Computed values

Within r2SCAN+rVV10, the (0001) surface plane of BiSbTe₃ (R3m) (Te termination above Sb, from the bulk band edges) is found to have a surface electron affinity (EA) of 4.34 eV.
Within r2SCAN meta-GGA, the lithium manganese uranium sulfide Li₃Mn₂US₆ (C2/m) is found to have a NN Mn–S separation of 2.59 angstrom, a NN U–S separation of 2.62 angstrom and a NN Li–S separation of 2.64 angstrom.
Within PET-MAD-S 1.6 (machine-learned potential), Sc3Al2GaN6 (P3m1) is found to have an enthalpy of formation of -1.54 eV atom⁻¹.
Within DFT (PBEsol), AgPS3 (Immm) (remark: doubtful) is found to have an orientationally averaged effective hole mass (harmonic average) of 1.057 m0.
the scandium vanadium cobalt antimonide ScVCo₂Sb₂ (Pmn2₁) was studied in r2SCAN meta-GGA, where its elastic tensor component C44 equals 72.4 GPa, its elastic tensor component C55 equals 67.2 GPa and its elastic tensor component C66 equals 89.2 GPa.
Within mBJ, the sodium chromium hydride Na₃CrH₆ (C2/m) (-1.5% biaxial strain in the (001) plane) is found to have a net magnetization of 0.30 Bohr magnetons per atom.
A free-standing 2D crystal of indium gallium selenide InGaSe₂ (two layers, turned 180°, Se over Se) was studied in r2SCAN+D3(BJ), where its bilayer binding energy equals 0.161 J m⁻².
the potassium barium bismuth oxide KBa₂Bi₂O₇ (I4mm) was studied in r2SCAN meta-GGA, where its NN Bi–O separation equals 2.06 angstrom, its NN Ba–O separation equals 2.49 angstrom and its NN K–O separation equals 2.66 angstrom.
Within HSE06+SOC, conduction electrons in yttrium copper tungsten oxide YCuW₂O₈ (P-1) is found to have a thermoelectric power (TEP) at 300 K with doping of 1e+18 per cubic centimetre of -622 uV/K, a thermoelectric power (TEP) at 300 K with doping of 1e+19 per cubic centimetre of -424 uV/K, a thermoelectric power (TEP) at 300 K with doping of 1e+20 per cubic centimetre of -230 uV/K and a thermoelectric power (TEP) at 300 K with doping of 1e+21 per cubic centimetre of -74 uV/K.
intermetallic La₂MgZn₄In₃ (P-4m2) was studied in r2SCAN meta-GGA, where its electric field gradient V_zz at La equals 6.30 ×10²¹ V/m², its (V_xx − V_yy)/V_zz at the La site equals 0.61, its La quadrupolar coupling constant C_Q (absolute value) equals 31.4 MHz, its frequency of the uppermost La NQR line equals 6.47 MHz, its electric field gradient V_zz at Mg equals -0.93 ×10²¹ V/m² and its (V_xx − V_yy)/V_zz at the Mg site equals 0.00.
Ca2In2Ga (C2/m) was studied in r2SCAN meta-GGA, where its mean Bader charge on calcium atoms equals 1.35 e, its mean Bader charge on indium atoms equals -0.93 e and its mean Bader charge on gallium atoms equals -0.85 e.
FeP₄O₁₁ (P-1) was studied in r2SCAN+U, where its average Bader volume of Fe equals 9.7 Å3, its average Bader volume of P equals 2.9 Å3 and its average Bader volume of O equals 16.4 Å3.
Within r2SCAN shifted to the HSE06 gap, TlY(SO₄)₂ (C2/m) is found to have a long-wavelength limit of the optical refractive index n_∞ of 1.63, an optical permittivity ε_opt of 2.66, a n(589 nm) of 1.65, a double refraction at long wavelengths of 0.024, a birefringence Δn at 589 nm of 0.025 and an Abbe number of 53.
the barium silver tin sulfide BaAg₂SnS₄ (I222) was studied in r2SCAN meta-GGA, where its enthalpy of formation equals -0.93 eV atom⁻¹.
Rb2MnS3 (Cmce) was studied in r2SCAN+rVV10, where its average manganese spin moment with its induced spin polarisation included equals 3 μ_B.
Within r2SCAN+rVV10, the gallium titanium nitride GaTi₃N₄ (Pm-3m) is found to have an incompressibility of 273 GPa.
intermetallic ZrFeZn (Imma) was studied in r2SCAN meta-GGA, where its ε″ (interband, 3 eV) equals 14 and its ε″ (interband, 5 eV) equals 6.7.
Within r2SCAN meta-GGA, the lanthanum palladium platinum oxide La₂PdPtO₆ (C2/m) is found to have a Pt 5d PDOS per atom integrated over occupied states of 7.6, a platinum 5d band centre (filled states only, valence band top at zero) of -3.94 eV, an O 2p PDOS per atom integrated over occupied states of 4.8 and an oxygen 2p band centre (filled states only, valence band top at zero) of -3.51 eV.
Ca₃CmTi₄O₁₂ (Pm) was studied in r2SCAN+U, where its Fermi-level DOS projected onto Ca 3d orbitals (per eV per Ca atom) equals 0.012, its N_6d(E_F) of curium in states/(eV·Cm atom) equals 0.016, its N_5f(E_F) of curium in states/(eV·Cm atom) equals 0.073, its Fermi-level DOS projected onto Ti 3d orbitals (per eV per Ti atom) equals 0.64 and its Fermi-level DOS projected onto O 2p orbitals (per eV per O atom) equals 0.021.
Within GAM, intermetallic MgZrNi₂ (P4/mmm) is found to have a N(E) within ~0.2 eV of E_F of 0.790 states/eV per atom, an average electron speed at the Fermi level of 4.009 10⁵ m/s, a Voigt–Reuss–Hill shear modulus of 46.99 GPa, an E_Hill of 120.8 GPa, a C11 of 134.7 GPa and a C12 of 77.95 GPa.
the francium sodium actinium bromide Fr₂NaAcBr₆ (Fm-3m) was studied in r2SCAN+rVV10, where its valence-band separation E_v1 − E_v2 equals 0.00 eV.
Within r2SCAN+U, the radium nickel oxide RaNi₄O₈ (R-3m) is found to have a mean Bader charge on radium atoms of 1.74 e, a mean Bader charge on nickel atoms of 1.48 e and a mean Bader charge on oxygen atoms of -0.96 e.
Within r2SCAN+rVV10 with HSE06 band edges, H at an interstitial site in PbIBr (Pnma) (in the growth that favours it most) is found to have a defect formation enthalpy with the Fermi energy at midgap of 1.72 eV.
Ba₅Ru₂O₉(O₂) (C2/c) was studied in r2SCAN meta-GGA, where its volume per atom equals 15.5 Å^3/atom.